{"compound": "RbCrSnSe4", "space_group": "P1", "system": "ordering with P1 symmetry, 67% of pairs unlike", "method": "PBE0", "remark": "doubtful: it includes the strain energy of another functional's geometry", "energy relative to the ordered Pm structure [meV atom⁻¹]": 1.483}